Simulation summary

crystal, symmetry, system, method, remark, surface energy per unit area [J/m^2]
V4SiSb2, I4/mcm, "(101) surface, ending in V over Sb", DFT (r2SCAN), -, 1.5
SrAg2Al5, Immm, "(011) surface, terminated by a half-occupied layer of Sr, with Al beneath", DFT (r2SCAN), -, 1.0
Ru2ZnO6, P42/mnm, "(101) surface, 8.1 Å thick layer", hybrid DFT (HSE06), doubtful: it includes the strain energy of another functional's geometry, 0.6
YOsB2, Pnma, (011) surface, DFT (r2SCAN), -, 2.1
TiSe7, P21/m, (10-4) surface, r²SCAN+D4, -, 0.2
Zr4NbTe4, I4/m, (310) surface, DFT (r2SCAN), -, 0.6
Sr2NdRuO6, P21/c, (11-1) surface, DFT (r2SCAN), -, 1.1
MnCu2, Cmme, (100) surface, DFT (r2SCAN), -, 1.7